First-principles data

Q: What does DFT-PBEsol give for Cu5NiMn [Cm, no. 8] (remark: not the ground state)?
A: The mean bond length between the Mn site and its 12 nearest neighbours is 2.549 angstrom.